| Formula | Space group | Case | Theory | Remark | Result |
|---|---|---|---|---|---|
| MgKSb | P4/nmm | - | GGA-PBEsol | - | C33 37.00 GPa; C44 11.42 GPa; νH 0.241; longitudinal acoustic velocity (polycrystalline average) 3.695 km/s; transverse acoustic velocity vT in polycrystalline form 2.158 km/s; θD from the mean sound velocity 226.0 K |
| NbGe2 | P6222 | - | r²SCAN | - | direction-averaged coefficient of linear thermal expansion (CLTE) at 300 K 9.8 ×10⁻⁶ K⁻¹; mean CLTE, 300 K to 1000 K 10.2 ×10⁻⁶ K⁻¹; coefficient of thermal expansion at 300 K in the full quasiharmonic approximation 10.3 ×10⁻⁶ K⁻¹; mean Gruneisen coefficient γ(300 K) 1.82; thermal pressure slope αV·KT at 300 K 4.4 MPa/K; ZPE-induced relative change in equilibrium volume 0.40 % of volume |
| Ge5Te6 | C2/m | - | r2SCAN+rVV10 | - | ε2 at 0.5 eV excluding the intraband (Drude) term 72; ε2 at 0.75 eV excluding the intraband (Drude) term 21; ε2 at 1 eV excluding the intraband (Drude) term 17; ε2 at 1.25 eV excluding the intraband (Drude) term 53; ε2 at 1.5 eV excluding the intraband (Drude) term 47; ε2 at 2 eV excluding the intraband (Drude) term 35 |
| MnSrPF | P4/nmm | for T = 300 K | r²SCAN | - | lattice thermal conductivity (kL) 8.4 W/m·K; isotopically pure lattice thermal conductivity 8.4 W/m·K; lattice thermal conductivity of a polycrystal with 100 nm grains 5.4 W/m·K; lattice heat diffusivity 4.1 mm²/s; volumetric specific heat at constant volume 2.07 MJ/(m³ K); heat-capacity-weighted anharmonic linewidth (% of frequency) 1.1 |
| Ag2NbHfGe4 | P4mm | - | r²SCAN | - | bulk modulus B0 127 GPa |
| WTaRbO6 | Pnma | (011) face | r²SCAN | - | E_vac − E_VBM 7.27 eV |
| InBiO3 | Pna21 | (001) face | r²SCAN | may be polar | E_surf 0.90 J/m2 |
| PdNb2Se2S4 | C2/m | - | r2SCAN with spin–orbit coupling | The undoped crystal's own electrons and holes change the coefficient by 10 μV/K or more up to 10²¹ per cm³ at 300 K, up to 10²¹ at 600 K and up to 10²¹ at 900 K, and the second set's often at heavier doping and lower temperature too. Those values, of which some even have their sign reversed, hang on the overlap, and on giving electrons and holes the same relaxation time. r2SCAN can close a real gap | intrinsic conductivity per relaxation time σ/τ at 300 K along the least conductive axis 2.2 ×10¹⁸ per Ω m s; intrinsic conductivity per relaxation time σ/τ at 600 K along the least conductive axis 2.5 ×10¹⁸ per Ω m s; intrinsic conductivity per relaxation time σ/τ at 900 K along the least conductive axis 2.8 ×10¹⁸ per Ω m s |
| Fm-3m MgS(100) on I4/mmm Ba2ZnN2(001) | - | - | r2SCAN+rVV10 with HSE06 band edges | - | valence band offset ΔEv (positive if lower in the substrate) -2.63 eV; conduction band offset ΔEc (positive if lower in the substrate) 0.02 eV |
| WTiLi2O6 | R3 | - | r2SCANh | - | mean atomic volume 10.4 A^3/atom |
| RaB2C2 | I4/mcm | - | r²SCAN | - | r2SCAN band gap without spin-orbit coupling 0.13 eV |
| Ni2SiO4 | Fd-3m | - | Boltzmann equation in r2SCAN+U | - | relative contribution of phonon coherences to the lattice thermal conductivity at 300 K (BTE, r2SCAN+U) 2.00 %; mean relative phonon linewidth at 300 K (BTE, r2SCAN+U) 1.00 % |